Compound  Symmetry  Theory  Result
CaIBr  C2/m  r2SCAN+rVV10  cell volume 962.6 Å³; number of formula units Z 8
InAl4Te7  Pmn21  r2SCAN+rVV10  conventional cell volume (24 atoms) 817.2 Å³; volume per atom 34.05 Å³
Li2YAtO6  #148  DFT-r2SCAN  cell volume (hexagonal axes, Z = 3) 368.7 Å³
Pb2LaNbO6  #87  DFT-PBEsol  cell volume V (Z = 2) 302.1 Å³
SiGe3O8  #5  PET-OMAD-S (machine-learned potential)  unit cell volume (24 atoms) 352.3 Å³
KZrTe2  R3m  DFT-HSE06  cell volume (hexagonal axes) 374.7 Å³; number of atoms in the cell 12; volume per atom 31.22 Å³
TiGe  #62  DFT-r2SCAN  conventional cell volume 127.7 Å³; number of atoms in the cell 8
TiWCo4  #216  DFT-PBE  unit-cell volume 289.9 Å³; number of atoms in the cell 24; volume per atom 12.08 Å³